{"compound": "monoclinic Se5Te", "space_group": "C2", "system": "point defect Va(Se), site 4c at 0.11 0.61 0.34", "method": "r2SCAN+rVV10 with HSE06 band edges", "remark": "further charges may be stable", "zero phonon line (hole capture at charge -2) [eV]": 0.76}